HSE06 hybrid DFT run on monoclinic ZrO2 [P21/c], La on Zr's site finished: net spin moment (charge 0) = 1 μB, net spin moment (charge -1) = 0 μB
HSE06 hybrid DFT run on indium gallium zinc oxide [P2/m], nearest-neighbor V_O–V_Zn pair, modeled as an ordered alloy finished: net spin moment (charge 0) = 0 μB
HSE06 hybrid DFT run on magnesium monoxide, nearest-neighbor Sc_Mg–Sc_Mg pair finished: net spin moment (charge +2) = 0 μB, net spin moment (charge +1) = 1 μB, net spin moment (charge 0) = 2 μB
HSE06 hybrid DFT run on ordered Hf0.5Zr0.5O2 [Pc], nearest-neighbor Ta_Hf–V_Zr pair, modeled as an ordered alloy (remark: Ta_Hf–v_Zr can rearrange into a lower defect) finished: net spin moment (charge -1) = 0 μB, net spin moment (charge -3) = 0 μB, net spin moment (charge -4) = 1 μB